Simulation summary

We ran r²SCAN on the (101) surface of BaIrSn3 (space group I4mm) (ending in half a plane of Ba over Sn and Ir) and found that its vacuum work function is 2.83 eV.
When Tl3Sc2VS6 (space group C2/m) is calculated with r²SCAN, the modulus of the V atomic spin moment with SO coupling is 1.77 μ_B and the total spin moment (SOC included) is 2.00 μB per formula unit.
We ran HSE06+SOC on valence-band holes in K2AuBi (space group No. 63) and found that its thermopower S with 1e+18 carriers/cm³ at room temperature is 614 μV K⁻¹, its thermopower S with 1e+19 carriers/cm³ at room temperature is 416 μV K⁻¹, its thermopower S with 1e+20 carriers/cm³ at room temperature is 219 μV K⁻¹ and its thermopower S with 1e+21 carriers/cm³ at room temperature is 66 μV K⁻¹.
We ran r²SCAN+rVV10 on La5Bi2Sb2 (space group No. 64) and found that its mean Bader basin volume V_Bader of La is 26.2 Å^3, its mean Bader basin volume V_Bader of Bi is 47.1 Å^3 and its mean Bader basin volume V_Bader of Sb is 39.5 Å^3.
When (C4H6O2N2)(C2H2O4)·2H2O (space group P-1) is calculated with r²SCAN+rVV10, the energy above the convex hull is 120 meV per atom, the E_coh is 4.57 eV per atom and the density is 1.67 g/cc.
When SrGaGe (space group P63/mmc) is calculated with r²SCAN, the ω_log (r2SCAN) is 10.5 meV, the λL (clean limit, r2SCAN) is 91 nm, the intrinsic coherence length ξ0 from r²SCAN is 105 nm, the superconducting gap variation over the Fermi surface (r2SCAN) is 38 % and the twice the first moment of the Eliashberg function α²F(ω) in r2SCAN is 111 meV².
When PtGe4 (space group No. 125) is calculated with r²SCAN, the nearest-neighbour bond length d(Pt–Ge) is 2.60 Å.
When electrons in YWN3 (space group C2/c) is calculated with r²SCAN+SOC, the thermopower S with 1e+18 carriers/cm³ at 900 K is -794 μV K⁻¹, the thermopower S with 1e+19 carriers/cm³ at 900 K is -595 μV K⁻¹, the thermopower S with 1e+20 carriers/cm³ at 900 K is -397 μV K⁻¹ and the thermopower S with 1e+21 carriers/cm³ at 900 K is -202 μV K⁻¹.
We ran r²SCAN on BaGe4O9 (space group P321) (at 300 K) and found that its median group speed of heat-carrying modes in the direction of poorest heat conduction is 1.8 km/s and its κ-weighted median phonon lifetime for transport along the least conductive direction is 12 ps.
When Si vacancy hopping in ordered Ge0.25Si0.75 (space group No. 115) (path: the easiest) is calculated with r²SCAN on a learned potential's paths, the Em is 0.34 eV.
We ran PBEsol on ordered Ga0.25Al0.75As0.5Sb0.5 (space group No. 156) (strained +3.38% in shear between [0001] and [11-20]) and found that its minimum optical phonon frequency ω_min at the Γ point (imaginary modes negative) is 39.91 1/cm.
When Ga_N in Ga7BN8 (space group No. 8) (Wyckoff position 4b at (0.08, 0.28, 0.53)) is calculated with HSE06 (remark: further charges may be stable), the (+4/+3) level relative to the valence band maximum is 1.05 eV, the (+4/+3) level's depth below the conduction band minimum is 2.38 eV, the (+3/+2) level relative to the valence band maximum is 1.42 eV, the (+3/+2) level's depth below the conduction band minimum is 2.00 eV, the (+2/+1) level relative to the valence band maximum is 1.85 eV and the (+2/+1) level's depth below the conduction band minimum is 1.58 eV.
We ran r²SCAN on the (010) surface of Sr5In (space group Pnma) and found that its N adsorption energy (r2SCAN) is -1.81 eV.
When Zn2Si2P3Bi (space group C2) is calculated with PBEsol (remark: doubtful), the effective mass of electrons is 0.27 m_0.
When Si_V in AcVO4 (space group No. 14) is calculated with r²SCAN, against HSE06's band edges, the energy of the defect's acceptor level (E_VBM = 0) is 1.69 eV and the depth of the deepest CTL from the closest band edge is 1.69 eV.
We ran r²SCAN on Sr2Pt2In (space group No. 71) and found that its principal component of the electric field gradient at the strontium site is -5.72 ×10²¹ V/m², its strontium electric field gradient (EFG) asymmetry parameter is 0.57, its absolute value of eQV_zz/h at the strontium nucleus is 42.2 MHz, its Sr NQR frequency ν_NQR (highest line) is 6.84 MHz, its principal component of the electric field gradient at the indium site is 16.5 ×10²¹ V/m² and its indium electric field gradient (EFG) asymmetry parameter is 0.41.
When K7(P6O18)(NO3)·H2O (space group No. 1) is calculated with r²SCAN, the elastic modulus c11 is 47.0 GPa, the elastic modulus c12 is 20.5 GPa, the elastic modulus c13 is 20.5 GPa, the elastic modulus c22 is 46.7 GPa, the elastic modulus c23 is 14.2 GPa and the elastic modulus c33 is 52.6 GPa.
We ran r²SCAN+U+rVV10 on C14H28CoN2O12 (space group No. 2) and found that its Co magnetic moment is 2.62 μ_B.
We ran r²SCAN on Tl2PbO4 (space group No. 62) (remark: with spin-orbit coupling) and found that its energy relative to the most stable decomposition products is 51 meV per atom.
We ran r²SCAN on Zr2Co (space group No. 140) and found that its ⟨q_Bader⟩(Zr) is 0.89 e and its ⟨q_Bader⟩(Co) is -1.78 e.
When Ni4InSb (space group Cmcm) is calculated with r²SCAN, the volume per atom is 14.0 Å³ per atom.
When TiPd4Zn5 (space group No. 123) is calculated with r²SCAN (remark: elastically unstable), the elastic modulus c11 is 152 GPa, the elastic modulus c12 is 156 GPa, the elastic modulus c13 is 135 GPa, the elastic modulus c33 is 171 GPa, the elastic modulus c44 is 87.1 GPa and the elastic modulus c66 is 88.4 GPa.
When ordered Cd0.5Zn0.5Se2C2N2 (space group No. 82) is calculated with r²SCAN+SOC, the valence-band spin splitting Δv is 21 meV, the spin-splitting parameter α of the valence band is 0.13 eV Å and the conduction-electron spin splitting is 0.00 meV.
We ran r²SCAN on Mg2Au3Al5 (space group No. 36) and found that its bare plasma frequency ωpl is 4.32 eV, its root mean square (RMS) electron velocity on the Fermi surface is 7.10 ×10⁵ m/s, its ρλ is 20.2 ×10⁻¹⁶ Ω m², its ωp,min is 2.74 eV, its maximum plasma energy ħω_p is 5.70 eV and its product of resistivity and electron mean free path along the most favourable axis is 12.5 ×10⁻¹⁶ Ω m².
We ran HSE06 on SnGe2F6 (space group No. 15) and found that its calculated Eg^dir is 4.76 eV, its calculated SOC-corrected band gap is 4.58 eV and its calculated minimum direct band gap with spin-orbit coupling is 4.74 eV.
When LaMgPd (space group No. 51) is calculated with r²SCAN, the 450 nm reflectance is 45 %, the 550 nm reflectance is 58 %, the 633 nm reflectance is 61 % and the 650 nm reflectance is 61 %.
When Nb2MnSi3 (space group No. 194) is calculated with r²SCAN+SOC, the spin-only magnetisation is 0.16 T.
When ordered Hg0.5Cd0.5At2 (space group No. 115) is calculated with r²SCAN+rVV10, the principal component of the electric field gradient at the cadmium site is -1.62 ×10²¹ V/m² and the cadmium electric field gradient (EFG) asymmetry parameter is 0.00.
We ran AFQMC on CsRbTe (space group No. 216) and found that its bulk modulus B0 is 13 GPa.
We ran r²SCAN+rVV10 with HSE06 band edges on Sr(001) on Li2O(111) (antifluorite structure) and found that its n-type Schottky barrier height is 3.19 eV.
We ran r²SCAN on hexagonal RbZnF3 (space group No. 194) and found that its bulk modulus B0 is 68 GPa.
We ran r²SCAN+rVV10 on C18H14AuCl2PSe (space group No. 2) and found that its ΔEf is -0.03 eV per atom.